[DFT-HSE06] U2SbAsSe2 (P21/m), 2 + 2 superlattice: computed band gap = 0.00 eV
[DFT-HSE06] tetragonal Cu2MgSiTe4 (I-42m, #121), Si antisite on the Mg site (Si_Mg): transition level above valence band (+2/+1) = 0.33 eV, transition level below conduction band (+2/+1) = 1.23 eV, transition level above valence band (+1/0) = 0.53 eV, transition level below conduction band (+1/0) = 1.03 eV